Calculated properties

Compound, Space group, Case, Theory, Result
Ca2Cu3GaAl4, P-4m2, -, r2SCAN, N_3d(EF) of Ca in states/(eV·Ca atom) 0.42; N_3d(EF) of Cu in states/(eV·Cu atom) 0.098; N_4s(EF) of Ga in states/(eV·Ga atom) 0.037; N_4p(EF) of Ga in states/(eV·Ga atom) 0.27; N_3p(EF) of Al in states/(eV·Al atom) 0.46
Al2Mo3O12, Pbcn, Ti-on-Al substitution, "the study of a defect (r²SCAN, against HSE06's band edges)", "energy of formation of the defect with the Fermi energy at the gap centre, in the growth limit that favours it 0.18 eV"
Ca2MgO3, Immm, conduction-band electrons, HSE06 + spin-orbit coupling, Seebeck coefficient at 600 K and a carrier concentration of 1e+18 cm⁻³ -584 uV/K; Seebeck coefficient at 600 K and a carrier concentration of 1e+19 cm⁻³ -389 uV/K; Seebeck coefficient at 600 K and a carrier concentration of 1e+20 cm⁻³ -211 uV/K; Seebeck coefficient at 600 K and a carrier concentration of 1e+21 cm⁻³ -85 uV/K
Y6CrSi2S14, P1, -, r²SCAN shifted to the HSE06 gap, n(589 nm) at 54° from c 2.60; index of refraction at 589 nm along a principal axis tilted 23° from b 2.63; principal refractive index at 589 nm (33° from a) 2.75
CdLa2SiO6, R-3, -, EV93, mean high-frequency relative permittivity 4.736; static refractive index n(0) averaged over directions 2.176; birefringence (ne − no) -0.071
YPt2Pd, P4/mmm, -, HISS, lowest optical-branch frequency at the BZ center (negative for an imaginary mode) 117.9 cm-1
BaRhSn, P21/c, -, r2SCAN, distance between the nearest rhodium and tin atoms 2.57 Å; distance between the nearest barium and rhodium atoms 3.04 Å
Y2NiPt2, Immm, -, r2SCAN, bare intraband plasma frequency ħω_p 3.52 eV; lowest unscreened intraband plasma energy over electric-field directions 3.18 eV; first (lowest) plasmon energy 12.25 eV; −ε1/ε2 at 633 nm 0.13; total solar absorptance of an opaque surface 43 %; visible light transmittance of a 10 nm film 25 %